Computed values

Compound	Symmetry	System	experiment	Method	Remark	Result
Ta2AlC on 6H-SiC(000-1)	-	-	-	r2SCAN with HSE06 band edges	this method failed its lab check	electron barrier 0.10 eV; hole barrier 2.81 eV
Ti-terminated Ti$_{2}$GaC (0001)–Cu (111) interface	-	-	-	r2SCAN+rVV10	-	work of separation 4.21 J/m²; work of adhesion (at most twice the metal's surface energy) 3.71 J/m²; contact angle 0 degrees; spacing 2.24 Å
Cd2 O1 Se1	I$\bar{4}$2d	-	-	HSE06 + SOC	-	undoped Seebeck coefficient (a, 600 K) -630 μV/K; undoped Seebeck coefficient (a, 900 K) -418 μV/K; undoped Seebeck coefficient (c, 600 K) -500 μV/K; undoped Seebeck coefficient (c, 900 K) -350 μV/K
Au1 Na5 O3	C2/m	-	-	DFT (r2SCAN)	-	formation energy -1.23 eV/atom
B6 Ba3 F2 O11	P2$_{1}$	-	-	DFT (r2SCAN)	-	mean Bader charge (Ba) 1.69 e; mean Bader charge (B) 2.43 e; mean Bader charge (O) -1.63 e; mean Bader charge (F) -0.85 e
HP-bismuth oxide	P31c	(10$\bar{1}$0)-oriented surface, top layer O, then O and BiO, from the bulk band edges	-	hybrid DFT (HSE06)	-	surface electron affinity 2.93 eV
ordered Rb$_{0.5}$K$_{0.5}$AgBr$_{2}$	I222	-	-	r2SCAN+rVV10	-	electron density of states mass 0.94 m_e; effective density of conduction states at 300 K 2.3e+19 per cm³; distance to the next conduction band 1.53 eV; hole mass 0.64 m_e; hole density of states mass 0.76 m_e; effective density of valence states at 300 K 1.6e+19 per cm³
ordered Sr$_{0.5}$Ca$_{0.5}$O$_{2}$	C2/m	-	-	DFT (r2SCAN)	-	electron Frohlich coupling 4.05; electron polaron binding 211 meV; mean longitudinal polar phonon 48 meV
Ba4 In1 Mg1	P4/mmm	v$_{\mathrm{Ba}}$ (q = 0) (4-fold site), 24-atom supercell, referenced to the pure elements	-	hybrid DFT (HSE06)	doubtful: it includes the strain energy of another functional's geometry	formation energy 1.53 eV
Cd3 S1 Se2	Cc	(0 1 0)-oriented surface, top layer Cd$_{2}$SeS, then Cd$_{2}$Se$_{2}$	-	r2SCAN+rVV10	-	theoretical gap at face 1.16 eV
C$_{9}$H$_{11}$NOS	P$\bar{1}$	-	-	r2SCAN+rVV10	-	electron mass (at 18° from the normal to the ac plane) 3.9 m_e; electron mass (at 11° from [1−11]) 7.9 m_e; electron mass (at 21° from a) 16 m_e
Bi1 Mn1 Se3	P2$_{1}$/m	-	-	r2SCAN+rVV10	-	states at the Fermi level per eV per atom of its element (Bi 6s) 0.030; states at the Fermi level per eV per atom of its element (Bi 6p) 0.074; states at the Fermi level per eV per atom of its element (Mn 3d) 0.36; states at the Fermi level per eV per atom of its element (Se 4p) 0.38
KNaLiAs	R3m	-	-	hybrid DFT (HSE06)	-	theoretical smallest direct gap 0.585 eV
corundum-structured Al$_{2}$O$_{3}$ (11$\bar{2}$0)–Ni (111) interface	-	-	Ni on Al2O3: work of adhesion 1.192 J/m² (liquid metal, at metal's melting point)	r2SCAN+rVV10	this method failed a lab check: a work of adhesion's change between two substrates	work of separation 1.53 J/m²; work of adhesion (at most twice the metal's surface energy) 1.53 J/m²; contact angle 112 degrees
Au2 Cu5 Zn1	I4/mmm	-	-	DFT (r2SCAN)	-	interband ε2 (0.5 eV) 61; interband ε2 (0.75 eV) 26; interband ε2 (1 eV) 19; interband ε2 (1.25 eV) 10; interband ε2 (1.5 eV) 5.6; interband ε2 (2 eV) 4.9
C$_{22}$H$_{32}$CoN$_{2}$O$_{10}$	P1	-	-	r2SCAN+rVV10	-	formation energy -0.40 eV/atom